Computed values

| formula | space group | theory | result |
|---|---|---|---|
| intermetallic SrLa8 | I4/mmm, no. 139 | r2SCAN | cohesive energy 3.64 eV/atom; density 5.72 g/cm³ |
| CsK2TaPo4 | I-42m, no. 121 | r²SCAN+rVV10 | cohesive energy 3.29 eV/atom; density 5.93 g/cm³; formation energy with spin-orbit coupling -0.624 eV/atom |
| Am(IO3)3 | P21/c, no. 14 | r2SCAN | cohesive energy 3.36 eV/atom; density 6.11 g/cm³; formation energy with spin-orbit coupling -0.923 eV/atom |
| rubidium lithium plutonium selenide (Rb3LiPu2Se6) | C2/m, no. 12 | r²SCAN+rVV10 | cohesive energy 3.86 eV/atom; density 5.60 g/cm³; formation energy with spin-orbit coupling -1.577 eV/atom |